Simulation summary

TiAl3-type VPt3 by PBEsol+DMFT -> γ 15.244 mJ/(mol K²)
1T-PdS2 by PBEsol+DMFT -> γ 2.619 mJ/(mol K²)